Calculated properties

Crystal & Symmetry & Method & Result \\
\hline
Sc3MgC & C2/m & r2SCAN & field gradient Vzz (Mg) 0.45 ×10²¹ V/m²; field gradient's asymmetry (Mg) 0.63; quadrupole coupling size (Mg) 2.14 MHz; highest NQR line (Mg) 0.603 MHz; field gradient Vzz (C) 0.59 ×10²¹ V/m²; field gradient's asymmetry (C) 0.31 \\
VNiRhGa & I-4m2, No. 119 & r2SCAN & field gradient Vzz (V) 3.40 ×10²¹ V/m²; field gradient's asymmetry (V) 0.00; quadrupole coupling size (V) 4.28 MHz; highest NQR line (V) 0.917 MHz; field gradient Vzz (Ni) -0.98 ×10²¹ V/m²; field gradient's asymmetry (Ni) 0.00 \\
MnFeCo2Ga4 & C2/m, No. 12 & r2SCAN & field gradient Vzz (Mn) 4.59 ×10²¹ V/m²; field gradient's asymmetry (Mn) 0.07; quadrupole coupling size (Mn) 36.6 MHz; highest NQR line (Mn) 11.0 MHz; field gradient Vzz (Fe) -0.38 ×10²¹ V/m²; field gradient's asymmetry (Fe) 0.29 \\
RbKVSeS2 & C2/m, No. 12 & r2SCAN+rVV10 & field gradient Vzz (Se) -3.70 ×10²¹ V/m²; field gradient's asymmetry (Se) 0.31 \\
Tl2CuHgCl6 & C2/m & r2SCAN+U+rVV10 & field gradient Vzz (Tl) -2.21 ×10²¹ V/m²; field gradient's asymmetry (Tl) 0.09; field gradient Vzz (Cu) -11.4 ×10²¹ V/m²; field gradient's asymmetry (Cu) 0.02; quadrupole coupling size (Cu) 60.8 MHz; highest NQR line (Cu) 30.4 MHz \\
La2Ru3IrGe4 & P-4m2, No. 115 & r2SCAN & field gradient Vzz (La) -15.5 ×10²¹ V/m²; field gradient's asymmetry (La) 0.08; quadrupole coupling size (La) 77.3 MHz; highest NQR line (La) 16.5 MHz \\
ScSnF7 & P2_1/c, No. 14 & r2SCAN & field gradient Vzz (Sc) 1.56 ×10²¹ V/m²; field gradient's asymmetry (Sc) 0.92; quadrupole coupling size (Sc) 8.32 MHz; highest NQR line (Sc) 1.62 MHz; field gradient Vzz (Sn) -3.33 ×10²¹ V/m²; field gradient's asymmetry (Sn) 0.59 \\
La6Sn2CN & Fm-3m, No. 225 & r2SCAN & field gradient Vzz (La) -31.9 ×10²¹ V/m²; field gradient's asymmetry (La) 0.00; quadrupole coupling size (La) 159 MHz; highest NQR line (La) 34.1 MHz; field gradient Vzz (Sn) 0.00 ×10²¹ V/m²; field gradient Vzz (C) 0.00 ×10²¹ V/m² \\
RbCeTeSe & R3m, No. 160 & r2SCAN+rVV10 & field gradient Vzz (Rb) -3.31 ×10²¹ V/m²; field gradient's asymmetry (Rb) 0.00; quadrupole coupling size (Rb) 10.7 MHz; highest NQR line (Rb) 5.34 MHz; field gradient Vzz (Te) 1.65 ×10²¹ V/m²; field gradient's asymmetry (Te) 0.02 \\
Sc2TiNiCu2Al3 & Amm2 & r2SCAN & field gradient Vzz (Cu) 3.49 ×10²¹ V/m²; field gradient's asymmetry (Cu) 0.18; quadrupole coupling size (Cu) 18.6 MHz; highest NQR line (Cu) 9.34 MHz \\
silver aluminium telluride & I-42d, No. 122 & r2SCAN+rVV10 & field gradient Vzz (Ag) 2.68 ×10²¹ V/m²; field gradient's asymmetry (Ag) 0.00; field gradient Vzz (Al) -0.05 ×10²¹ V/m²; field gradient's asymmetry (Al) 0.00; quadrupole coupling size (Al) 0.177 MHz; highest NQR line (Al) 0.053 MHz \\
TiMnCoGa & Pmmm & r2SCAN & field gradient Vzz (Ti) -1.09 ×10²¹ V/m²; field gradient's asymmetry (Ti) 0.07; quadrupole coupling size (Ti) 6.50 MHz; highest NQR line (Ti) 1.39 MHz; field gradient Vzz (Mn) 2.55 ×10²¹ V/m²; field gradient's asymmetry (Mn) 0.59 \\
BaRhGe & P2_1/c, No. 14 & r2SCAN & field gradient Vzz (Ge) 14.4 ×10²¹ V/m²; field gradient's asymmetry (Ge) 0.85; quadrupole coupling size (Ge) 68.3 MHz; highest NQR line (Ge) 10.7 MHz \\
La2PdPt4Ga3 & P-4m2, No. 115 & r2SCAN & field gradient Vzz (La) -4.75 ×10²¹ V/m²; field gradient's asymmetry (La) 0.94; quadrupole coupling size (La) 23.6 MHz; highest NQR line (La) 4.58 MHz; field gradient Vzz (Pd) -1.55 ×10²¹ V/m²; field gradient's asymmetry (Pd) 0.00 \\
Sc2CrRu5B2 & P4/mbm, No. 127 & r2SCAN & field gradient Vzz (Sc) 2.36 ×10²¹ V/m²; field gradient's asymmetry (Sc) 0.98; quadrupole coupling size (Sc) 12.5 MHz; highest NQR line (Sc) 2.41 MHz; field gradient Vzz (Cr) -0.81 ×10²¹ V/m²; field gradient's asymmetry (Cr) 0.00 \\
BaSrBiNbO6 & P222, No. 16 & r2SCAN & field gradient Vzz (Bi) -14.7 ×10²¹ V/m²; field gradient's asymmetry (Bi) 0.13; quadrupole coupling size (Bi) 150 MHz; highest NQR line (Bi) 24.9 MHz; field gradient Vzz (Nb) -1.04 ×10²¹ V/m²; field gradient's asymmetry (Nb) 0.75 \\